| Compound | Symmetry | Theory | Result |
|---|---|---|---|
| TlCu₃S₂ | C2/m | DFT-r2SCAN | occupied S 3p band center relative to the valence band maximum -4.25 eV |
| Cu2InGaS4 | I-4 | DFT-r2SCAN | occupied Ga 4s band center relative to the valence band maximum -8.54 eV; 4p orbital population per Ga atom (occupied states) 1.7; 3p orbital population per S atom (occupied states) 4.7; occupied S 3p band center relative to the valence band maximum -4.16 eV |
| Cs₂RbLuCl₆ | Fm3̄m | r2SCAN+rVV10 | occupied Lu 4f band center relative to the valence band maximum -2.14 eV; 3p orbital population per Cl atom (occupied states) 5.6; occupied Cl 3p band center relative to the valence band maximum -0.87 eV |
| CsNaThTe₃ | P2₁/m | r2SCAN+rVV10 | occupied Te 5s band center relative to the valence band maximum -9.64 eV; 5p orbital population per Te atom (occupied states) 4.7; occupied Te 5p band center relative to the valence band maximum -1.15 eV |